rhombohedral Nb₂Ta₅ (space group No. 166) by PET-OMat-S (machine-learned potential) → bulk elastic modulus 181 GPa
orthorhombic CeFe₂Al₁₀ (space group No. 63) by r2SCAN → bulk elastic modulus 96 GPa
Hf4PdCu (space group P4/mmm) by SevenNet-0 (machine-learned potential) → bulk elastic modulus 130 GPa
rhombohedral MgSiF₆ (magnesium fluorosilicate) (space group No. 148) by r2SCAN → bulk elastic modulus 33 GPa
CsKBa2Sb2 (space group P-6m2), 2 + 2 superlattice by r2SCAN → bulk elastic modulus 23 GPa
triclinic Sr(ClO₄)₂·4H₂O (space group No. 2) by r2SCAN+rVV10 → bulk elastic modulus 26 GPa
orthorhombic K₂LiSi₄As₅Te₂ (space group No. 36) by r2SCAN → bulk elastic modulus 33 GPa
cubic ordered MgTe₀.₇₅S₀.₂₅ (space group No. 215) by vdW-DF2 → bulk elastic modulus 37 GPa